When CaMnO3 (Pnma) is calculated with r2SCAN meta-GGA (remark: not the ground state), the total magnetic moment is 3.0 μB per formula unit.

We ran DFT (PBEsol) on monoclinic Ni-Rh-Pd compound Ni7RhPd2 (#5) (remark: another spin order may be lower) and found that its total magnetic moment is 6.27 μB per formula unit.

When Hf6Zr3N (P63/mcm) is calculated with r2SCAN meta-GGA, the total magnetic moment is 0.00 μB per formula unit.

When monoclinic titanium zinc oxide Ti4Zn2O (#12) is calculated with r2SCAN meta-GGA, the total magnetic moment is 0.00 μB per formula unit.

When tetragonal thorium tin arsenide ThSnAs2 (#123) is calculated with DFT (PBE), the total magnetic moment is 0.00 μB per formula unit.

When cubic zinc molybdenum oxide ZnMo2O4 (#227) is calculated with HSE06 hybrid DFT, the total magnetic moment is 0.00 μB per formula unit.

When hexagonal strontium iridium nitride Sr3IrN3 (#176) is calculated with r2SCAN meta-GGA, the total magnetic moment is 0.93 μB per formula unit.

We ran r2SCAN meta-GGA on TlZrTe2 (P63/mmc) and found that its total magnetic moment is 0.00 μB per formula unit.

We ran r2SCAN meta-GGA on tetragonal vanadium molybdenum aluminum boride VMo4AlB2 (#140) and found that its total magnetic moment is 0.00 μB per formula unit.

We ran r²SCAN+rVV10 on tetragonal CsPbBr3 and found that its total magnetic moment is 0.00 μB per formula unit.

We ran r2SCAN meta-GGA on tetragonal Ru-Os-Ga-Al compound RuOsGa2Al2 (#123) and found that its total magnetic moment is 0.00 μB per formula unit.

When tetragonal copper beryllium tin sulfide Cu2BeSnS4 (#82) is calculated with r2SCAN meta-GGA, the total magnetic moment is 0.00 μB per formula unit.

When trigonal InNb2CS2 (#164) is calculated with optB86b-vdW, the total magnetic moment is 0.00 μB per formula unit.

We ran r2SCAN meta-GGA on rhombohedral neodymium tin arsenide NdSn4As5 (#166) (remark: 4f moments left out) and found that its total magnetic moment is 0.00 μB per formula unit.

When orthorhombic LiPr2O3H (#71) is calculated with v2-sregTM (remark: another spin order may be lower), the total magnetic moment is 4.00 μB per formula unit.

When Ir5Sn4Po2 (P-3m1) is calculated with r2SCAN meta-GGA, the total magnetic moment is 0.00 μB per formula unit.

We ran r²SCAN+rVV10 on trigonal Sn2VSe5Te (#156) (remark: another spin order may be lower) and found that its total magnetic moment is 1.11 μB per formula unit.

When orthorhombic BiSbO2I2 (#51) is calculated with r²SCAN+D4, the total magnetic moment is 0.00 μB per formula unit.

We ran OFR2 on tetragonal Fe-Cu compound FeCu8 (#139) (remark: other calculations of this phase find no net moment) and found that its total magnetic moment is 2.81 μB per formula unit.

When KLiZnO2 (P3m1) is calculated with r2SCAN meta-GGA, the total magnetic moment is 0.00 μB per formula unit.

When monoclinic Fe-Co compound Fe7Co (#10) is calculated with r2SCAN meta-GGA, the total magnetic moment is 19.79 μB per formula unit.

When rhombohedral Ge2Te3 (#148) is calculated with r²SCAN+rVV10, the total magnetic moment is 0.00 μB per formula unit.

When trigonal ruthenium gallium germanide Ru3GaGe2 (#164) is calculated with r2SCAN meta-GGA, the total magnetic moment is 0.00 μB per formula unit.

We ran HSE06 hybrid DFT on hexagonal Cs2Li2SeS (#187) and found that its total magnetic moment is 0.00 μB per formula unit.